DFT results

r2SCAN with HSE06 band edges predicts that the Se self-interstitial in Ca5SeS4 in #12 has a charge-state transition level (+1/+2) referenced to the VBM of 0.38 eV, a charge-state transition level (+1/+2) under the CBM of 2.85 eV and a charge-state transition level (0/+1) under the CBM of 2.77 eV.
DFT (r2SCAN) gives the (2 0 1) face of Sc2MgSi2 in #127 (Si termination above Sc) a direction-averaged surface stress (tensile positive) of 1.0 N/m.
the study of adsorption in BEEF-vdW (on RPBE's structures) gives the (1 0 0) face of PdSiSe3 in #12 (slab: large) a BEEF-vdW ensemble uncertainty in the O adsorption energy of 0.22 eV, a BEEF-vdW ensemble spread in ΔE_ads(CO) of 0.18 eV and a σ_BEEF-vdW(ΔE_ads(O) − ΔE_ads(CO)) of 0.20 eV.
r2SCAN + SOC predicts that electron transport in tin sesquioxide (Sn2O3) in #148 has a 300 K Seebeck coefficient when doped to 1e+18 carriers per cubic centimeter of -692 μV K⁻¹, a 300 K Seebeck coefficient when doped to 1e+19 carriers per cubic centimeter of -494 μV K⁻¹, a 300 K Seebeck coefficient when doped to 1e+20 carriers per cubic centimeter of -298 μV K⁻¹ and a 300 K Seebeck coefficient when doped to 1e+21 carriers per cubic centimeter of -117 μV K⁻¹.
hybrid DFT (HSE06) gives Rh3Ru in #221 (keeping the Rh3Co lattice) a lowest ω_opt(Γ) (< 0 if imaginary) of 187.3 cm^-1.
DFT (r2SCAN) gives CdZnS2 in #122 an average vibrational frequency of the cadmium atoms of 101 cm^-1, an average vibrational frequency of the zinc atoms of 146 cm^-1 and an average vibrational frequency of the sulfur atoms of 262 cm^-1.
DFT (r2SCAN) gives Au2GeSe3 in #36 (remark: doubtful: it includes the strain energy of another functional's geometry) a formation energy from the elements of -0.15 eV/atom.
hybrid DFT (HSE06) predicts that PdSe2 in P21/c has a calculated E_g of 1.04 eV. Experimentally, PdSe2 (Pbca) has a band gap of 0.4 eV (thermal gap).
r2SCAN with hybrid band edges gives amorphous Ta0.8Nb0.2O2.5 on GaN (remark: a learned potential made the glass) a valence band offset E_v(semiconductor) − E_v(insulator) of 1.228 eV.
HSE06+BSE predicts that AlGa3Si4O14 in #1 has an E_b^exc of the direct-exciton ground state of 0.801 eV and a n_BSE(589 nm) of 1.718.
r2SCAN+rVV10 predicts that K2PaSe3 in C2/m (at 300 K) has a median phonon mean free path for heat conduction of 24 nm, a median heat-carrier speed of 1.7 km/s and a thermal-conductivity-weighted median phonon lifetime of 13 ps.
r2SCAN+rVV10 predicts that Cs2NaCuCl6 in Fm-3m has a conduction-band effective mass of 1.60 m_0.